Crystal & System & Functional & Remark & (3-/2-) thermodynamic transition level above the valence band edge [eV] \\
\hline
h-boron nitride & Ru$_{\mathrm{B}}$ & HSE & further charges may be stable & 5.45 \\